VMo3B4 (Cmc2_1, orthorhombic), ordered, space group Cmc21, 50% unlike pairs by optB88-vdW (remark: doubtful: it includes the strain energy of another functional's geometry) → energy relative to the Pm order 3.813 meV/atom